Q: What does r2SCAN+rVV10 give for the (11-20) surface of Cd5Te4S (R3m)?
A: The surface ionization energy is 5.61 eV.

Q: What does r2SCAN+U give for a (131) slab of LiLa₄NiO₈ (Cmmm) (terminated by half a plane of O, with 2 La beneath, from the bulk band edges)?
A: The surface ionization energy is 5.57 eV.

Task: estimate the r²SCAN result for a (101̄0) slab of 2H-silver gallium oxide (AgO₂-terminated, with 2 Ga beneath, from the bulk band edges).
Answer: surface ionization energy 5.86 eV

Task: estimate the r²SCAN result for the (010) surface of SrHfO3 (Pnma) (ending in O over Hf, from the bulk band edges).
Answer: surface ionization energy 6.07 eV

Q: What does r2SCAN+D3(BJ) give for a sheet of NiO2 (R-3m) (1 layer)?
A: The surface ionization energy is 8.76 eV.

Q: What does HSE give for a (101) slab of Cu₂AlBS₄ (I4̄) (Cu-terminated, with S beneath, from the bulk band edges)?
A: The surface ionization energy is 6.01 eV.

Task: estimate the PBEsol+D3(BJ) result for the (100) surface of KP (P212121) (9.0 Å film).
Answer: surface ionization energy 2.53 eV

Task: estimate the r2SCAN+rVV10 result for a (001) slab of SnIr₂S₅ (P2/m) (S-terminated, with Sn beneath, from the bulk band edges).
Answer: surface ionization energy 6.37 eV